Computed values

HSE06+BSE run on BaB₂HfO₆ in R3̄, uniaxial strain ∥ [112̄0]: +2% finished: binding energy E_bind of the lowest momentum-direct exciton = 0.974 eV, index of refraction at 589 nm (excitons included) = 1.884
HSE06+BSE run on OCl₂ in I4₁/amd, at 2 GPa finished: binding energy E_bind of the lowest momentum-direct exciton = 1.849 eV